Simulation summary

AgOSY (P4/nmm) by r2SCAN+rVV10 => unit cell volume 135.0 Å³, number of atoms in the cell 8
Cs2S (P63/mmc) by PBE => volume of the unit cell (6 atoms) 241.2 Å³, volume per atom 40.19 Å³
C₂Pa₂Si (I4/mmm) by PBEsol => cell volume V (10 atoms) 150.4 Å³, volume per atom 15.04 Å³
CdLaSi₂ (P3̄m1) by r2SCAN => volume of the unit cell 186.5 Å³, number of atoms in the cell 8, volume per atom 23.31 Å³